crystal; space group; functional; E_f [eV atom⁻¹]
Zr2MnNi9; P4/mmm; DFT-r2SCAN; -0.3
In4SnS4; Pa-3; DFT (LDA); -0.6
In2O; I41/acd; DFT-r2SCAN; -0.8
NiRuZnAl; F-43m; DFT-r2SCAN; -0.4